First-principles data

With r2SCAN+D3(BJ)-ATM, we obtain for Cd₃Hg₃Se₂Te₄ (space group C222) a volume of the conventional unit cell of 786.3 Å³ and a number of formula units Z of 2.